Calculated properties

[r²SCAN] B2 FeRh in Pm-3m: conventional cell volume (Z = 1) = 26.78 Å³, volume per atom = 13.39 Å³
[PET-OMat-S+D3(BJ) (machine-learned potential)] CdMg2HgS3Se in Amm2: conventional cell volume = 394.9 Å³, number of atoms in the cell = 16
[r²SCAN] LiCdBi in F-43m: conventional cell volume (Z = 4) = 316.2 Å³, volume per atom = 26.35 Å³
[r²SCAN] KSr2BiTi4O12 in Pmm2: conventional cell volume (Z = 1) = 246.2 Å³
[r²SCAN] Ho4PtCd in F-43m: conventional cell volume (Z = 16) = 2482 Å³
[PBEsol] CsMgBiBr6 in P312: conventional cell volume (Z = 1) = 354.8 Å³, volume per atom = 39.43 Å³
[MACE-MPA-0 (machine-learned potential)] SrZrSeO6 in P312: conventional cell volume = 131.1 Å³, number of formula units Z = 1
[r²SCAN] UPtGa5 in P4/mmm: conventional cell volume = 128.7 Å³, number of formula units Z = 1
[r2SCAN+U] Lu2MgWO6 in P1: conventional cell volume (10 atoms) = 118.2 Å³
[SevenNet-0 (machine-learned potential)] Hf3TiP4 in P3m1: conventional cell volume = 139.9 Å³, number of formula units Z = 1, volume per atom = 17.49 Å³
[HSE06] CuCd2GaTe4 in I-42m: conventional cell volume = 501.9 Å³, number of atoms in the cell = 16, volume per atom = 31.37 Å³
[vdW-DF-cx] SrNiC in P4_2/mmc: conventional cell volume (Z = 2) = 105.5 Å³
[PBEsol] Ga7P2As3Sb2 in R3m: conventional cell volume (hexagonal axes, Z = 3) = 988.5 Å³
[PET-MAD-S 1.6 (machine-learned potential)] PbO2 in I4/m: conventional cell volume (24 atoms) = 427.6 Å³
[PBEsol] CuAu-I ordered InGaAs2 in P-4m2: conventional cell volume = 101.5 Å³, number of atoms in the cell = 4
[r²SCAN] YSc2AlN4 in I-4m2: conventional cell volume (Z = 2) = 187.2 Å³
[CAM-B3LYP] HgTiO3 in R-3: conventional cell volume (hexagonal axes, 30 atoms) = 370.2 Å³, volume per atom = 12.34 Å³
[r²SCAN] Nd2MoTe4O14 in P-1: conventional cell volume (42 atoms) = 677.0 Å³, volume per atom = 16.12 Å³
[PET-OMat-S (machine-learned potential)] Ag2ZnIn in I4/mmm: conventional cell volume (8 atoms) = 148.8 Å³
[PBEsol] NdBiSbO4I in I4/mmm: conventional cell volume = 572.2 Å³, number of atoms in the cell = 32, volume per atom = 17.88 Å³
[PET-OMAD-S (machine-learned potential)] rock-salt YAs in Fm-3m: conventional cell volume (8 atoms) = 190.0 Å³, volume per atom = 23.75 Å³
[r²SCAN] Ba3FeBi2O9 in P-3m1: conventional cell volume = 223.5 Å³, number of atoms in the cell = 15, volume per atom = 14.90 Å³
[PBEsol] Pb4V3O10 in I4/mmm (remark: doubtful): conventional cell volume (Z = 2) = 414.7 Å³
[MACE-MPA-0 (machine-learned potential)] Gd4O4SeS in C2/m: conventional cell volume (20 atoms) = 355.8 Å³